1. Cs2HgSn3S8 in P212121: r2SCAN+rVV10 unit cell volume (56 atoms) 1685 Å³
2. Sc2TiZnN in P4/mmm, No. 123: PET-OMat-S (machine-learned potential) unit cell volume 79.75 Å³, number of formula units Z 1
3. Sb2Se3 in P21/m, No. 11: PBEsol unit cell volume 283.9 Å³, number of atoms in the cell 10
4. Ta2CS in R-3m, No. 166: SevenNet-0 (machine-learned potential) unit cell volume (hexagonal axes) 165.4 Å³, number of formula units Z 3
5. PbAl2O4 in Ama2, No. 40: SevenNet-l3i5 (machine-learned potential) unit cell volume 412.0 Å³, number of atoms in the cell 28
6. P in P-3m1, No. 164: HSE06+D3(BJ) (remark: doubtful: it relaxed to a cell whose proportions differ from the given one's by over 8%) unit cell volume (2 atoms) 35.52 Å³, volume per atom 17.76 Å³
7. RbHg2In4 in I4/mmm, No. 139: r2SCAN+rVV10 unit cell volume 389.5 Å³, number of atoms in the cell 14
8. Mn2FeZn in P4/nmm, No. 129: r2SCAN unit cell volume 108.8 Å³, number of formula units Z 2
9. CdZnSe2 in R3m: PBEsol unit cell volume (hexagonal axes, 24 atoms) 604.1 Å³
10. Cu3BI6 in P1, No. 1: HSE06+D3 unit cell volume (Z = 1) 282.2 Å³
11. Li29MgZnO(CN2)15(NH2) in P1, No. 1: r2SCAN+rVV10 unit cell volume 928.0 Å³, number of formula units Z 1
12. Pt4Au5 in I4/mmm, No. 139: r2SCAN unit cell volume (Z = 2) 296.5 Å³
13. Ba2SrPd in Immm, No. 71: r2SCAN+rVV10 unit cell volume 379.4 Å³, number of formula units Z 2, volume per atom 47.43 Å³
14. CaIn2O4 in Fd-3m: r2SCAN+rVV10 unit cell volume (Z = 8) 792.4 Å³
15. MnRhCoAl in F-43m, No. 216: PBEsol unit cell volume (16 atoms) 196.2 Å³
16. W2ReO9 in Cmmm, No. 65: PBE unit cell volume (24 atoms) 366.4 Å³, volume per atom 15.26 Å³